Computed values

1. Mn3SiC in I4/mcm: DFT (PBE) volume of the unit cell 212.2 Å³, number of formula units Z 4
2. tetragonal Sr2Pd4As2SbP in P4mm: DFT (r2SCAN) unit cell volume (10 atoms) 202.7 Å³